Simulation summary

r²SCAN with HSE06 band edges predicts that IrSi deposited on Si(100), with Au segregation (remark: this method failed its lab check) has a Schottky barrier Φ$_n$ of 0.67 eV and a Schottky barrier Φ$_p$ of 0.45 eV. r²SCAN+rVV10 with HSE06 band edges predicts that a NbSe$_3$(001) contact to RbNdS$_2$(0001), lattice match 2 (remark: this method failed a lab check: a barrier's change between two metals on one substrate; 4f levels left out) has a Schottky barrier Φ$_n$ of 2.79 eV and a Schottky barrier Φ$_p$ of 0.282 eV. r²SCAN+rVV10 with HSE06 band edges predicts that the interface between TiN(001) and Sn-terminated SrSnO$_3$(010) (orthorhombic perovskite type) has a Schottky barrier Φ$_n$ of -0.37 eV. r²SCAN+rVV10 with HSE06 band edges predicts that monolayer GaSe on Pd(110) (remark: this method failed a lab check: a barrier's change between two contacts, against spectra) has a Schottky barrier Φ$_n$ of 1.181 eV and a Schottky barrier Φ$_p$ of 1.807 eV. r²SCAN+rVV10 with HSE06 band edges gives I4/mmm Pt2Si(112) on F-43m InSb(110) (remark: this method failed a lab check: a barrier's change between two metals on one substrate) a Schottky barrier Φ$_n$ of -0.27 eV and a Schottky barrier Φ$_p$ of 0.36 eV. r²SCAN+rVV10 with HSE06 band edges predicts that a W$_2$C(010) contact to CaCN$_2$(01-12) (remark: this method failed a lab check: a barrier's change between two metals on one substrate) has a Schottky barrier Φ$_n$ of 2.12 eV and a Schottky barrier Φ$_p$ of 2.74 eV. r²SCAN with HSE06 band edges predicts that FeNi deposited on N-terminated diamond(100) (remark: this method failed its lab check) has a Schottky barrier Φ$_n$ of 2.96 eV and a Schottky barrier Φ$_p$ of 2.34 eV. HSE06 predicts that C_N substitutional defect at the interface between ZrB$_2$(0001) and GaN(0001) (2.85×10¹⁴ per cm²) (remark: the cell has a built-in field; a lone dopant may differ; an idealized interface; the same calculation in r2SCAN failed its lab check on Si and Ge) has an n-type Schottky barrier Φ$_{Bn}$ of 1.60 eV and a φ$_B$,p of 1.60 eV.